DFT results

Formula	Space group	System	Theory	Remark	Result
YInN2(100) surface	Pmma	-	DFT-r2SCAN	-	surface electron affinity at the semilocal level 3.39 eV; semilocal ionisation potential IP = E_vac − E_V 4.22 eV
lead selenide (PbSe)	R3m	-	PET-MAD-S 1.6 (machine-learned potential)	-	lowest ω_opt(Γ) (< 0 if imaginary) 18.23 cm⁻¹
gallium nitride (GaN)	-	pair made of fluorine replacing nitrogen and aluminum replacing gallium	DFT-r2SCAN	-	(2+/0) transition level above the valence band 1.97 eV
Ag3MoO3F3	R3	-	DFT-r2SCAN	-	volume 13.9 Å3/atom
tetragonal strontium carbide	I4/mmm	electrons as charge carriers	r2SCAN + SOC	-	Seebeck coefficient S at T = 900 K and doping concentration 1e+18 cm⁻³ -620 μV K⁻¹; Seebeck coefficient S at T = 900 K and doping concentration 1e+19 cm⁻³ -423 μV K⁻¹; Seebeck coefficient S at T = 900 K and doping concentration 1e+20 cm⁻³ -230 μV K⁻¹; Seebeck coefficient S at T = 900 K and doping concentration 1e+21 cm⁻³ -78 μV K⁻¹
Sr2MgBiSb	Cmc2_1	-	r2SCAN+rVV10	-	electron effective mass for density of states calculations 0.42 m_e; effective conduction band density of states (300 K) 6.9e+18 per cm³; CB1–CB2 separation 0.88 eV; effective mass of holes 0.50 m_e; density of states effective mass of holes 0.70 m_e; valence band effective density of states N_v at 300 K 1.5e+19 per cm³
TiCu5Au6	Immm	-	DFT-r2SCAN	-	perceptual lightness L* 87; redness (a*) -2; CIELAB b* 3; CIE 1976 a,b chroma 4
Ti6Co5Cu	Immm	platinum replacing cobalt (site 2 of 3), on 1 of 10 sublattice sites	vdW-DF2	doubtful: it includes the strain energy of another functional's geometry	substitution energy E_sub -0.57 eV
CaPd2Al5	Immm	-	DFT-r2SCAN	-	volume 18.2 Å3/atom
CsMgBiBr6	P312	-	DFT-HSE06	-	lowest ω_opt(Γ) (< 0 if imaginary) 27.48 cm⁻¹
amorphous Al67Ta33 oxide	-	-	r2SCAN+rVV10	a learned potential made the glass	ρ 5.274 g/cm^3; tensile modulus 137.629 GPa; mean cationic coordination number ⟨CN⟩ 5.005; average bond distance 1.882 angstrom; formation energy per atom (E_form) -3.136 eV atom⁻¹
calcium orthogermanate (Ca2GeO4)	Pnma	lithium replacing calcium, position 4a, x/a = 0, y/b = 0, z/c = 0	r2SCAN with HSE06 band edges	further charges may be stable	zero-phonon line energy E_ZPL for capture of an electron by the defect with charge 0 3.68 eV; d_FC (electron capture, initial charge state 0) 1.21 eV; average phonon energy for electron capture in charge state 0 58 meV; Huang–Rhys factor (lower bound) for electron capture in the 0 charge state 21.0; classical barrier for nonradiative electron capture in the 0 charge state 1.26 eV; PL peak position for radiative electron capture by the 0 charge state 2.47 eV
Sc3Pt4In	R-3m	-	DFT-r2SCAN	-	mean Sc Bader volume 9.9 Å3; mean Pt Bader volume 23.8 Å3; mean In Bader volume 16.7 Å3
KMgBi	P4/nmm	-	r2SCAN+rVV10	-	mean phonon frequency ⟨ω⟩ for K atoms 103 cm⁻¹; mean phonon frequency ⟨ω⟩ for Mg atoms 201 cm⁻¹; mean phonon frequency ⟨ω⟩ for Bi atoms 69 cm⁻¹
Rh2NiGe	Fm-3m	-	DFT-r2SCAN	-	shear elastic modulus 72.2 GPa; tensile modulus 196 GPa; ν 0.35; mass density 10.7 g/cm^3; bulk modulus 223 GPa; elastic anisotropy index Aᵁ 0.91
CoPdB2	P21/c	-2% uniaxial strain along [010]	DFT-PBEsol	-	volume 8.9 Å3/atom
carbon dioxide (CO2)	Pa-3	at 6 gigapascals	PET-OMAD-S+D3(BJ) (machine-learned potential)	-	lowest ω_opt(Γ) (< 0 if imaginary) 103.9 cm⁻¹
SrN2I2	C2/m	-	r2SCAN + SOC	-	valence-band spin splitting Δ_v 0.00 meV; valence-band spin-splitting coefficient α 0.00 eV Å; energy separation of the spin-split conduction bands 0.00 meV; CB spin-splitting coefficient α 0.00 eV Å
Ca4BiNTe	Cmcm	-	r2SCAN + SOC	The undoped crystal's own electrons and holes change the coefficient by 10 μV/K or more up to 10¹⁸ per cm³ at 900 K, and the second set's often at heavier doping and lower temperature too. Those values hang on the gap, and on giving electrons and holes the same relaxation time. r2SCAN usually makes a gap too narrow. HSE06 gives these bands a gap of 0.87 eV	intrinsic conductivity per unit relaxation time (σ/τ) at T = 300 K 8.2e-06 ×10¹⁸ per Ω m s; intrinsic conductivity per unit relaxation time (σ/τ) at T = 600 K 0.0075 ×10¹⁸ per Ω m s; intrinsic conductivity per unit relaxation time (σ/τ) at T = 900 K 0.096 ×10¹⁸ per Ω m s
KTl2CrBr6	R-3	-	r2SCAN+U+rVV10	-	V_zz at the Cr nucleus -0.01 ×10²¹ V/m²; Cr-site field-gradient asymmetry parameter 0.00; unsigned quadrupole coupling constant (QCC) of Cr 0.036 MHz; maximum chromium nuclear quadrupole resonance (NQR) frequency 0.018 MHz; V_zz at the Br nucleus 22.9 ×10²¹ V/m²; Br-site field-gradient asymmetry parameter 0.19
TiW7	P4/mmm	-	DFT-r2SCAN	-	slope of ω(P) for the highest-energy phonon 1.6 cm-1/GPa; Grüneisen parameter γ_i of the highest-wavenumber mode 1.49; γ_min for phonon modes with ω ≥ 50 cm-1 1.2; bulk modulus 291 GPa
InSiSe3	P-31m	chlorine replacing selenium	DD-RSH-CAM	further charges may be stable	(1+/0) donor level above the valence band 1.89 eV; donor ionization energy (1+/0) 0.01 eV
CuGa2AsTe2	I-4m2	electrons as charge carriers	r2SCAN + SOC	The undoped crystal's own electrons and holes change the coefficient by 10 μV/K or more up to 10¹⁸ per cm³ at 600 K and up to 10¹⁹ at 900 K, and the second set's often at heavier doping and lower temperature too. Those values hang on the gap, and on giving electrons and holes the same relaxation time. r2SCAN usually makes a gap too narrow. HSE06 gives these bands a gap of 0.77 eV	Seebeck coefficient S at T = 600 K and doping concentration 1e+18 cm⁻³ -353 μV K⁻¹; Seebeck coefficient S at T = 600 K and doping concentration 1e+19 cm⁻³ -277 μV K⁻¹; Seebeck coefficient S at T = 600 K and doping concentration 1e+20 cm⁻³ -156 μV K⁻¹
Sr2ZnSi	Amm2	-	DFT-r2SCAN	-	mean Sr Bader volume 23.1 Å3; mean Zn Bader volume 33.7 Å3; mean Si Bader volume 39.0 Å3